Calculated properties

hybrid DFT (HSE06) run on NaGaAsH (space group P63mc) finished: computed minimum direct band gap = 2.146 eV
r2SCAN with spin–orbit coupling run on BaAg2TiSe3S (space group P1) (remark: The undoped crystal's own electrons and holes change the coefficient by 10 μV/K or more up to 10¹⁸ per cm³ at 900 K, and the second set's often at heavier doping and lower temperature too. Those values hang on the gap, and on giving electrons and holes the same relaxation time. r2SCAN usually makes a gap too narrow. HSE06 gives these bands a gap of 1.33 eV) finished: undoped thermopower S at 600 K with relaxation time inversely proportional to the DOS = 625 μV K⁻¹, undoped thermopower S at 900 K with relaxation time inversely proportional to the DOS = 428 μV K⁻¹